Computed values

| crystal | space group | theory | average Bader volume of K [Å^3] | average Bader volume of Ca [Å^3] | average Bader volume of H [Å^3] | average Bader volume of P [Å^3] | average Bader volume of O [Å^3] |
|---|---|---|---|---|---|---|---|
| monoclinic CaK3HP2O8 | No. 12 | r2SCAN meta-GGA | 18.8 | 11.6 | 1.1 | 2.8 | 16.7 |